{"compound": "CsGaSe3", "space_group": "P2_1/c, #14", "system": "interstitial H (H_i)", "method": "r2SCAN+rVV10 with HSE06 band edges", "trap level Et − Ev (0/-1) [eV]": 1.11, "trap depth Ec − Et (0/-1) [eV]": 1.62}
{"compound": "AgGaP2Se6", "space_group": "P-31c", "system": "Ga vacancy", "method": "r2SCAN+rVV10 with HSE06 band edges", "remark": "further charges may be stable", "trap level Et − Ev (0/-1) [eV]": 0.19, "trap depth Ec − Et (0/-1) [eV]": 1.17}
{"compound": "anatase (titania)", "system": "oxygen–titanium divacancy (V_O–V_Ti)", "method": "HSE06 hybrid DFT", "remark": "the host may rearrange around v_O–v_Ti(+1)", "trap level Et − Ev (+1/-2) [eV]": 1.70, "trap depth Ec − Et (+1/-2) [eV]": 1.95}
{"compound": "C18H32CdN6O8", "space_group": "C2, #5", "system": "vacancy on the O sublattice (V_O), Wyck. 4c, x/a = 0.04, y/b = 0.62, z/c = 0.17", "method": "r2SCAN+rVV10 with HSE06 band edges", "trap level Et − Ev (+2/+1) [eV]": 0.39, "trap depth Ec − Et (+2/+1) [eV]": 5.89, "trap level Et − Ev (+1/0) [eV]": 1.94, "trap depth Ec − Et (+1/0) [eV]": 4.34, "trap level Et − Ev (0/-1) [eV]": 5.58, "trap depth Ec − Et (0/-1) [eV]": 0.70}